When Y4GaSe3 (space group Pm-3m) is calculated with r²SCAN, the total magnetic moment is 0.00 μB per formula unit.

When Sr2CrGaO5 (space group Ima2) is calculated with PBE+U, the total spin moment is 0.00 μB/formula unit.

We ran r²SCAN on Ra2ReTcO6 (space group Fm-3m) and found that its total spin moment is 0.00 μB/formula unit.

We ran r²SCAN+rVV10 on rokühnite (FeCl2·2H2O) and found that its net magnetic moment per formula unit is 0.00 μB.

We ran r²SCAN on CaBi2 (space group Cmcm) and found that its total spin moment is 0.00 μB per formula unit.

When V4C3 (space group Cmmm) is calculated with r²SCAN, the magnetic moment is 0.00 μB per formula unit.

We ran r²SCAN on PrNiSb (space group F-43m) (remark: 4f moments left out) and found that its net moment is 0.00 μB/formula unit.

We ran HSE on Ag2CdSnSeS3 (space group Pc) and found that its net magnetic moment is 0.00 μB per formula unit.